DFT results

We ran r2SCAN+rVV10 on Nb(110) in contact with baddeleyite-structured ZrO₂(111) and found that its equilibrium interface separation deq is 1.33 Å.

We ran r2SCAN+rVV10 on Au(111) in contact with ZrSiO₄(100) and found that its equilibrium interface separation deq is 2.30 Å.